Simulation summary

GeVO2 (R-3m) / r²SCAN / share of sunlight that a flat surface absorbs 38 % / transmittance of daylight through a film 200 nm thick 0.00 % / plasmonic quality −ε1/ε2 at 555 nm 1.53 / reflectance at 555 nm 61 %